At the r2SCAN+rVV10 level, Si(100) (Fd-3m) grown on InP(100) (F-43m) shows a d_min (film–substrate) of 2.25 Å.